{"compound": "GeS2", "space_group": "Ibam", "method": "r²SCAN+rVV10", "gap slope with pressure [meV/GPa]": -210, "calculated gap slope with log volume [eV]": 2.38, "calculated least direct gap slope with log volume [eV]": 1.15, "hydrostatic bulk modulus [GPa]": 11.3, "measured": "GeS2 (amorphous): bulk modulus = 13.5 GPa"}
{"compound": "Hf4NiGaN2", "space_group": "P-6m2", "method": "DFT-PBEsol", "energy of formation [eV per atom]": -1.16}
{"compound": "La2SiO4Se", "space_group": "Pbcm", "method": "DFT (r2SCAN)", "elastic constant (C44) [GPa]": 50.0, "elastic constant (C55) [GPa]": 43.1, "elastic constant (C66) [GPa]": 42.4}
{"compound": "chalcopyrite CdGeAs2", "space_group": "I-42d", "system": "holes", "method": "r²SCAN + spin-orbit coupling", "remark": "The undoped crystal's own electrons and holes change the coefficient by 10 μV/K or more up to 10¹⁹ per cm³ at 600 K and up to 10¹⁹ at 900 K, and the second set's often at heavier doping and lower temperature too. Those values, of which some even have their sign reversed, hang on the gap, and on giving electrons and holes the same relaxation time. r2SCAN usually makes a gap too narrow. HSE06 gives these bands a gap of 0.52 eV", "Seebeck coefficient at 900 K (doping 1e+18 per cm³) [μV/K]": -60, "Seebeck coefficient at 900 K (doping 1e+19 per cm³) [μV/K]": 194, "Seebeck coefficient at 900 K (doping 1e+20 per cm³) [μV/K]": 226, "Seebeck coefficient at 900 K (doping 1e+21 per cm³) [μV/K]": 106}
{"compound": "Sc3NCl3", "space_group": "P2_1/m", "method": "a learned potential, on a structure that the potential relaxed and DFT didn't", "volume by a learned potential, on a structure that it relaxed and DFT didn't [Å³ per atom]": 17.38, "formation energy by a learned potential, on a structure that it relaxed and DFT didn't [eV per atom]": -1.969, "energy above rivals by a learned potential, on a structure that it relaxed and DFT didn't [meV per atom]": 96}
{"compound": "HgNi5O6", "space_group": "R-3m", "method": "r²SCAN+U", "shear modulus [GPa]": 36, "Young's modulus [GPa]": 102}
{"compound": "La5Se4I", "space_group": "R-3m", "method": "DFT (r2SCAN)", "shear modulus [GPa]": 26, "Young's modulus [GPa]": 69}
{"compound": "corundum (aluminum oxide)", "system": "Cu(i)-Ca(Al) complex", "method": "PBE0", "remark": "Ca_Al–Cu_i(+3) may not be converged", "transition level above valence band (+3/+2) [eV]": 0.62}
{"compound": "Te2Se", "space_group": "R3m", "system": "CB electrons", "method": "r²SCAN + spin-orbit coupling", "remark": "The undoped crystal's own electrons and holes change the coefficient by 10 μV/K or more up to 10¹⁹ per cm³ at 600 K and up to 10²⁰ at 900 K, and the second set's often at heavier doping and lower temperature too. Those values hang on the gap, and on giving electrons and holes the same relaxation time. r2SCAN usually makes a gap too narrow. HSE06 gives these bands a gap of 0.41 eV", "highest power factor over relaxation time (300 K) [×10¹⁰ W/(m K² s)]": 12, "highest power factor over relaxation time (600 K) [×10¹⁰ W/(m K² s)]": 31, "highest power factor over relaxation time (900 K) [×10¹⁰ W/(m K² s)]": 48}
{"compound": "Pd2Te3", "space_group": "R-3m", "system": "(11-20) surface, 4.0 Å film", "method": "DFT (r2SCAN)", "mean distance to the nearest neighbour [Å]": 2.594, "distance between the film's outermost nuclei [Å]": 3.502, "shortest distance between two atoms [Å]": 2.577}
{"compound": "zincblende chromium mononitride", "method": "r²SCAN + spin-orbit coupling", "spin magnetisation [T]": 1.18}
{"compound": "CaGeBr", "space_group": "R-3m", "method": "r²SCAN + spin-orbit coupling", "valence spin splitting [meV]": 0.00, "valence spin splitting coefficient α [eV Å]": 0.00, "conduction spin splitting [meV]": 0.00, "conduction spin splitting coefficient α [eV Å]": 0.00}
{"compound": "Bi2Mg3O6", "space_group": "C2/m", "method": "DFT (r2SCAN)", "energy of formation [eV per atom]": -2.04}
{"compound": "Sc2Zr2BiSb", "space_group": "I4mm", "method": "DFT (r2SCAN)", "net moment [μB per atom]": 0.00}
{"compound": "amorphous WO3", "system": "P on W's site, mean over sites", "method": "DFT (r2SCAN)", "remark": "the same calculation in HSE06 failed its lab check; a learned potential made the glass", "transition level above valence band (0/-1) [eV]": 0.48, "transition level above valence band (-1/-2) [eV]": 2.67}
{"compound": "Im-3m K(100) on a Pm-3m Sr3SnO(100) substrate, coincidence cell 2", "method": "r²SCAN+rVV10", "work of separation [J/m²]": 0.606, "shortest distance across [Å]": 3.40, "contact potential [eV]": -1.04}
{"compound": "WNiP", "space_group": "P-62m", "system": "-3.6% uniaxial strain along [0001]", "method": "DFT-PBEsol", "volume [Å³ per atom]": 11.9}
{"compound": "2H-tungsten diselenide", "system": "V(Se)-N(Se) complex", "method": "hybrid DFT (HSE06)", "net spin moment (charge +1) [μB]": 0, "net spin moment (charge 0) [μB]": 1}
{"compound": "amorphous BCN (atomic ratio B:C:N = 66:8:26, 3.087 g/cm3)", "method": "r²SCAN+rVV10", "remark": "a learned potential made the glass; the glass is under strong stress", "harmonic heat capacity (500 K) [J/(g K)]": 1.42, "harmonic heat capacity (600 K) [J/(g K)]": 1.59}
{"compound": "Nb4Ru5Co(1 0 0)", "space_group": "C2/m", "system": "13.3 Å film", "method": "DFT-PBEsol", "work function [eV]": 3.82}
{"compound": "Y6C3Te2", "space_group": "C2/m", "method": "DFT (r2SCAN)", "electrons per atom (filled shells, Y 4d)": 1.9, "electrons per atom (filled shells, C 2p)": 3.4, "band centre from the Fermi level (filled shells, C 2p) [eV]": -2.03, "electrons per atom (filled shells, Te 5s)": 1.6, "band centre from the Fermi level (filled shells, Te 5s) [eV]": -12.11, "electrons per atom (filled shells, Te 5p)": 4.6}
{"compound": "Na3Ag3W2O6F6", "space_group": "R-3", "method": "r²SCAN + spin-orbit coupling", "valence spin splitting [meV]": 0.00, "valence spin splitting coefficient α [eV Å]": 0.00, "conduction spin splitting [meV]": 0.00, "conduction spin splitting coefficient α [eV Å]": 0.00}
{"compound": "RhPt3", "space_group": "I4/mmm", "method": "DFT (r2SCAN)", "electrons per atom (filled shells, Rh 4d)": 8.2, "band centre from the Fermi level (filled shells, Rh 4d) [eV]": -2.73, "electrons per atom (filled shells, Pt 5d)": 8.9, "band centre from the Fermi level (filled shells, Pt 5d) [eV]": -3.55}
{"compound": "MgIn2HfO6", "space_group": "R3", "method": "DFT (r2SCAN)", "mean electron mass [electron masses]": 0.35}